Calculated properties

Task: estimate the r²SCAN+SOC result for hexagonal NbMoSi (niobium molybdenum silicide) (#189).
Answer: volume of the conventional unit cell (9 atoms) 138.3 Å³

Q: What does PBE+D3(BJ) give for orthorhombic CrO$_3$ (chromium oxide) (#40)?
A: The cell volume V is 233.1 Å³ and the number of formula units Z is 4.

Q: What does hybrid DFT (HSE06) give for trigonal Ag$_2$CuAl$_3$ intermetallic (#164)?
A: The unit cell volume (Z = 1) is 93.84 Å³ and the volume per atom is 15.64 Å³.

Q: What does DFT (PBE) give for trigonal B2 N6 Si3 (#157)?
A: The volume of the conventional unit cell (Z = 1) is 98.45 Å³.

Task: estimate the DFT (PBEsol) result for monoclinic Cs$_2$CaCd$_2$Se$_4$ (cesium calcium cadmium selenide) (#12).
Answer: cell volume V (18 atoms) 557.2 Å³

Q: What does DFT (r2SCAN) give for orthorhombic V$_2$Co$_3$ intermetallic (#63)?
A: The unit cell volume is 224.5 Å³, the number of formula units Z is 4 and the volume per atom is 11.23 Å³.

Q: What does DFT (PBEsol) give for Li4ZnCdCl8 (F-43m)?
A: The unit cell volume is 1131 Å³ and the number of atoms in the cell is 56.

Q: What does DFT (r2SCAN) give for triclinic As4 Nd2 O9 (#2)?
A: The cell volume V (30 atoms) is 476.7 Å³.

Q: What does r²SCAN+rVV10 give for rhombohedral Ac1 B1 N2 (#167)?
A: The cell volume (hexagonal axes, Z = 18) is 1016 Å³.

Q: What does DFT (r2SCAN) give for tetragonal Cd2 S1 Te1 (#122)?
A: The conventional cell volume (16 atoms) is 478.7 Å³.

Task: estimate the SevenNet-0 (machine-learned potential) result for orthorhombic La$_3$Ru$_4$Fe$_4$B$_6$ (lanthanum ruthenium iron boride) (#42).
Answer: volume of the conventional unit cell 897.7 Å³ and number of formula units Z 4

Q: What does DFT (PBEsol) give for tetragonal YAuZnAl$_2$ intermetallic (#107)?
A: The unit-cell volume is 186.3 Å³ and the number of formula units Z is 2.

Task: estimate the DFT (PBEsol) result for rhombohedral Mg1 Pb3 S2 Se2 (#160).
Answer: unit-cell volume (hexagonal axes, Z = 3) 599.8 Å³

Q: What does hybrid DFT (HSE06) give for Mg5Ag6Ga (Immm)?
A: The unit cell volume (24 atoms) is 433.4 Å³.

Task: estimate the HISS result for tetragonal TiRuAl$_6$ intermetallic (#123).
Answer: unit cell volume 117.3 Å³ and number of formula units Z 1

Q: What does DFT (r2SCAN) give for tetragonal SrPtAs (strontium platinum arsenide) (#109)?
A: The volume of the unit cell is 278.3 Å³ and the number of atoms in the cell is 12.

Q: What does r²SCAN+U give for orthorhombic Na$_2$NiF$_5$ (sodium nickel fluoride) (#71)?
A: The unit cell volume is 199.5 Å³, the number of atoms in the cell is 16 and the volume per atom is 12.47 Å³.

Task: estimate the DFT (r2SCAN) result for CaNi3Al2 (P6/mmm).
Answer: volume of the conventional unit cell (6 atoms) 89.32 Å³ and volume per atom 14.89 Å³

Q: What does PET-MAD-S 1.6 (machine-learned potential) give for monoclinic S3 Se1 Sn1 Zn2 (#8)?
A: The conventional cell volume is 324.1 Å³ and the number of formula units Z is 2.

Task: estimate the DFT-LDA result for skutterudite RhSb$_3$.
Answer: unit-cell volume (32 atoms) 778.7 Å³

Q: What does DFT (r2SCAN) give for tetragonal LiBa$_2$CuN$_2$ (lithium barium copper nitride) (#136)?
A: The unit cell volume (Z = 2) is 240.1 Å³.

Q: What does PET-OMat-S (machine-learned potential) give for hexagonal BaVS$_3$?
A: The unit cell volume (Z = 2) is 224.4 Å³.

Q: What does DFT (r2SCAN) give for wurtzite-stannite Cu$_2$HgGeS$_4$?
A: The unit-cell volume (Z = 2) is 318.4 Å³ and the volume per atom is 19.90 Å³.

Q: What does r²SCAN+rVV10 give for orthorhombic Al1 C1 N1 Th1 (#63)?
A: The cell volume (16 atoms) is 220.0 Å³.